hexagonal LaBr3 was studied in r2SCAN+rVV10, where its distance to the next valence band equals 0.00 eV.
Na3Tl2InO6 (C2/m) was studied in DFT-r2SCAN, where its distance to the next valence band equals 0.00 eV.
Within r2SCAN+rVV10, C14H13BrF4N2O (P-1) is found to have a distance to the next valence band of 0.00 eV.
Within DFT-r2SCAN, HfZr2Ni4Sb4 (I-42m) is found to have a distance to the next valence band of 0.00 eV.
Rb2K2ZnAs2 (R-3m) was studied in r2SCAN+rVV10, where its distance to the next valence band equals 0.18 eV.